Computed values

When amorphous Si0.76Ga0.24O1.88 is calculated with r2SCAN+rVV10 (remark: a learned potential made the glass), the density is 2.727 g/cm³, the Young's modulus is 65.014 GPa, the mean coordination of the cations is 3.995, the mean bond length is 1.665 Å and the formation energy is -2.739 eV/atom.
We ran DFT (r2SCAN) on SnGaBaH [P3m1, #156] and found that its elastic constant (C11) is 107 GPa, its elastic constant (C12) is 21.4 GPa, its elastic constant (C13) is 20.3 GPa, its elastic constant (C33) is 55.0 GPa, its elastic constant (C44) is 32.6 GPa and its elastic constant (C14) is -14.1 GPa.
We ran DFT (r2SCAN) on AgPt3Pd2 [P4/mmm, #123] and found that its absorption of a small sphere in water (400 to 700 nm) is 14 μm²/μm³ and its absorption of a small sphere in water (700 to 1350 nm) is 2.7 μm²/μm³.
When KNa2TlBr4 [P2/m] is calculated with PET-OMat-S+D3(BJ) (machine-learned potential), the formation energy is -1.7 eV per atom.
When RhCuLiF6 [C2/c, #15] is calculated with DFT (r2SCAN), the distance to the next valence band of its spin is 0.19 eV.
When IrAlYO6 [P-31c, #163] is calculated with DFT (r2SCAN), the shear modulus is 77.1 GPa, the Young's modulus is 201 GPa, the Poisson ratio is 0.30, the density is 6.35 g/cm³, the hydrostatic bulk modulus is 165 GPa and the universal anisotropy index is 0.54.
We ran r2SCAN+U on V2NaO4 [Pmmn, #59] and found that its shear modulus is 43 GPa and its Young's modulus is 109 GPa.
We ran DFT (r2SCAN) on GaRh5Sc4 [P4/mmm, #123] and found that its formation energy is -1.0 eV per atom.
We ran DFT (r2SCAN) on GaAg3Y2 [Pmm2, #25] and found that its reflectance (450 nm) is 43 %, its reflectance (550 nm) is 59 %, its reflectance (633 nm) is 63 % and its reflectance (650 nm) is 63 %.
We ran DFT (r2SCAN) on Hf5Fe4Ir [P4/mmm] and found that its resistivity times mean free path along worst axis is 23.0 ×10⁻¹⁶ Ω m².
When ZnGd2BaO5 [Pnma, #62] (at 300 K) is calculated with DFT (r2SCAN), the frequency below which heat is carried in 100 nm grains (50%) is 56 cm-1 and the frequency below which heat is carried in 100 nm grains (90%) is 235 cm-1.
We ran r2SCAN and HSE06 on SrCu4TiO(PO4)4 [P4212] and found that its elastic constant (C11) is 181 GPa, its elastic constant (C12) is 21.5 GPa, its elastic constant (C13) is 54.3 GPa, its elastic constant (C33) is 131 GPa, its elastic constant (C44) is 24.3 GPa and its elastic constant (C66) is 51.2 GPa.
When HfNb3(PO4)6 [R3] is calculated with DFT (r2SCAN), the gap slope with pressure is 9.3 meV/GPa, the computed gap slope with log volume is -0.63 eV, the computed least direct gap slope with log volume is -0.41 eV and the hydrostatic bulk modulus is 67.4 GPa.
When Zn7Cu [R-3m, #166] is calculated with vdW-DF2, the density of states within about 0.4 eV of the Fermi level is 0.282 states/eV per atom.
We ran r2SCAN+rVV10 on Cmcm AgCuS(001) deposited on F-43m GaAs(111)B, lattice match 3 and found that its work of separation is 1.82 J/m², its shortest distance across is 2.45 Å and its interface dipole is -0.249 eV.
When VPaCeO6 [P-31c, #163] is calculated with DFT (r2SCAN), the volume is 14 Å³ per atom.